First-principles data

* In4GaPAs4 [Imm2]: hybrid DFT (HSE06) calculated band gap Eg 0.6 eV
* monoclinic Ca4LaO(BO3)3 [Cm, No. 8]: hybrid DFT (HSE06) calculated band gap Eg 6.1 eV